Computed values

When PdSi2P3 (space group Imm2) is calculated with DFT (r2SCAN), the C_abs/V of a small sphere in water (400–700 nm) is 6.6 μm²/μm³ and the C_abs/V of a small sphere in water (700–1350 nm) is 3.3 μm²/μm³. When TiHfTe3 (space group P21/m) is calculated with DFT (r2SCAN), the mass per unit volume is 7.523 g/cm³, the mean nearest-neighbour distance is 2.802 Å, the a-axis length is 7.161 Å, the b is 3.953 Å, the cell parameter along the c axis is 9.828 Å and the angle β between the conventional lattice vectors a and c is 104.8 deg. When Sc2SiTe (space group R-3m) ((10-10) in-plane biaxial strain of +2%) is calculated with WC, the near-Fermi-level density of states (DOS, window half-width ≈ 0.2 eV) is 0.218 states/eV per atom and the ⟨vF⟩ is 5.241 10⁵ m/s. When a Pa4Y3CeC8(01-12) slab (space group R-3m) is calculated with DFT (r2SCAN) (remark: on the CeYPa2C4 side of (01−12), next to C, Ce, Pa and Y), the EFS(N2 dissociation, adjacent fragments, r²SCAN) is -2.02 eV. We ran DFT (r2SCAN) on ordered Cd0.75Hg0.25Se (space group R3m) (using the Cd3HgS4 cell parameters) and found that its theoretical bandgap is 0.64 eV. We ran DFT (r2SCAN) on GaV/HfO2 (remark: a learned potential made the glass) and found that its separated-electrode WF is 4.273 eV and its unrelaxed W_sep is 0.950 J/m^2. When VFeO3 (space group P21/c) is calculated with r2SCAN+U, the electron effective mass m* is 11.00 m_e. We ran r2SCAN + SOC on NiNaCsH6 (space group P312) and found that its magnitude of the valence-band spin splitting is 7 meV, its conduction-electron spin splitting is 0.00 meV and its conduction band spin splitting parameter αc is 0.11 eV Å. We ran DFT (r2SCAN) on Ru4NbHf5 (space group P4/mmm) and found that its reflectance (λ = 450 nm) is 47 %, its reflectance (λ = 550 nm) is 52 %, its reflectance (λ = 633 nm) is 56 % and its reflectance (λ = 650 nm) is 56 %. When D024 Ni3Ti is calculated with r2SCAN + SOC (remark: The undoped crystal's own electrons and holes change the coefficient by 10 μV/K or more up to 10²¹ per cm³ at 300 K, up to 10²¹ at 600 K and up to 10²¹ at 900 K, and the second set's often at heavier doping and lower temperature too. Those values, of which some even have their sign reversed, hang on the overlap, and on giving electrons and holes the same relaxation time), the Seebeck coefficient along a at zero doping and T = 300 K is 9 uV/K, the Seebeck coefficient along a at zero doping and T = 600 K is 21 uV/K, the Seebeck coefficient along a at zero doping and T = 900 K is 29 uV/K, the intrinsic Scc(300 K) is -18 uV/K, the intrinsic Scc(600 K) is -26 uV/K and the intrinsic Scc(900 K) is -26 uV/K. We ran r2SCANh on VLaI5O16 (space group P21/c) and found that its net magnetization is 0.04 μ_B/atom. We ran DFT (r2SCAN) on ordered RhSn0.5Si0.5 (space group Pmmn) and found that its elastic tensor component C44 is 71.0 GPa, its elastic tensor component C55 is 67.1 GPa and its elastic tensor component C66 is 99.6 GPa.